Computed values

Formula	Space group	Method	Result
LiCaUBr6	P-31c	r²SCAN+U	conduction-band density-of-states effective mass 7.1 m_0; CB effective density of states at room temperature 4.7e+20 cm^-3; ΔE to next CB (same spin) 0.00 eV; ΔE from CBM to opposite-spin CBM 0.46 eV; effective hole mass for density of states calculations 32 m_0; hole effective density of states (Nv) at room temperature 4.6e+21 cm^-3
VRh	Cmmm	r²SCAN	phonon cutoff frequency 335 cm^-1; DOS-weighted average phonon frequency ω_av 194 cm^-1; first-moment Debye temperature 372 K; largest gap in the vibrational density of states (VDOS) 0 cm^-1; ZPE 36.1 meV/atom; c_V(298 K) 0.300 J g⁻¹ K⁻¹